DFT results

With r²SCAN + SOC, we obtain for hexagonal Zn₂In₂S₅ (P6₃mc) (remark: The undoped crystal's own electrons and holes change the coefficient by 10 μV/K or more up to 10¹⁹ per cm³ at 600 K and up to 10¹⁹ at 900 K, and the second set's often at heavier doping and lower temperature too. Those values, of which some even have their sign reversed, hang on the gap, and on giving electrons and holes the same relaxation time. r2SCAN usually makes a gap too narrow. HSE06 gives these bands a gap of 0.85 eV) a S (undoped, 300 K) of -410 μV/K and a S (undoped, 600 K) of -193 μV/K.
With r²SCAN + SOC, we obtain for CdSiAsP (I212121) a thermoelectric power of the undoped crystal parallel to the a axis at 900 K of -287 μV/K, a S_b (undoped, 900 K) of -332 μV/K and a thermopower S (undoped, c direction, 900 K) of -222 μV/K.
With HSE06 + SOC, we obtain for monoclinic Cd₂Si₂As₃P (C2) a S (undoped, highest-σ direction, 900 K) of -240 μV/K, a 900 K undoped thermopower along the axis of second-highest σ of -406 μV/K and an intrinsic thermopower along the third most conductive direction at 900 K of -317 μV/K.
Calculations on monoclinic Ba₃Ag₂Te₄ (C2/m) with r²SCAN + SOC yield a S (undoped, highest-σ direction, 900 K) of -435 μV/K, a 900 K undoped thermopower along the axis of second-highest σ of -163 μV/K and an intrinsic thermopower along the third most conductive direction at 900 K of 566 μV/K.
With HSE06 + SOC, we obtain for SrCuScSe3 (P21/m) a S (undoped, 600 K) of -256 μV/K and a S (undoped, 900 K) of -206 μV/K.
Calculations on Ga2SbAs (I-42d) with r²SCAN + SOC (remark: The undoped crystal's own electrons and holes change the coefficient by 10 μV/K or more up to 10¹⁸ per cm³ at 900 K, and the second set's often at heavier doping and lower temperature too. Those values hang on the gap, and on giving electrons and holes the same relaxation time. r2SCAN usually makes a gap too narrow. HSE06 gives these bands a gap of 0.97 eV) yield a S (undoped, 300 K) of -740 μV/K, a S (undoped, 600 K) of -373 μV/K and a S (undoped, 900 K) of -280 μV/K.
Calculations on orthorhombic MgNi₂H₃ (Cmce) with r²SCAN + SOC (remark: The undoped crystal's own electrons and holes change the coefficient by 10 μV/K or more up to 10²⁰ per cm³ at 300 K, up to 10²¹ at 600 K and up to 10²¹ at 900 K, and the second set's often at heavier doping and lower temperature too. Those values hang on the overlap, and on giving electrons and holes the same relaxation time. r2SCAN can close a real gap) yield a thermopower S (undoped, c direction, 300 K) of -4 μV/K, a thermopower S (undoped, c direction, 600 K) of -7 μV/K and a thermopower S (undoped, c direction, 900 K) of -11 μV/K.
Calculations on high-temperature Ru₂Ge₃ with r²SCAN + SOC (remark: The undoped crystal's own electrons and holes change the coefficient by 10 μV/K or more up to 10¹⁸ per cm³ at 600 K and up to 10¹⁹ at 900 K, and the second set's often at heavier doping and lower temperature too. Those values hang on the gap, and on giving electrons and holes the same relaxation time. HSE06 gives these bands a gap of 0.78 eV) yield a S (undoped, 300 K) of 597 μV/K, a S (undoped, 600 K) of 302 μV/K and a S (undoped, 900 K) of 201 μV/K.